{"compound": "L12 CrPd3", "method": "DFT-PBEsol", "volume of the conventional unit cell (Z = 1) [Å³]": 56.82}
{"compound": "EuTiO3", "space_group": "Pm-3m", "method": "DFT-PBEsol", "volume of the conventional unit cell (Z = 1) [Å³]": 58.36}
{"compound": "Zr3VMoC5", "space_group": "#8", "method": "DFT-r2SCAN", "volume of the conventional unit cell [Å³]": 232.7, "number of atoms in the cell": 20, "volume per atom [Å³]": 11.64}
{"compound": "H-LaBO3", "space_group": "P21/m", "method": "DFT-r2SCAN", "volume of the conventional unit cell [Å³]": 128.6, "number of formula units Z": 2}